Simulation summary

BaCaAuP (space group F-43m) by WC -> E_f -0.86 eV/atom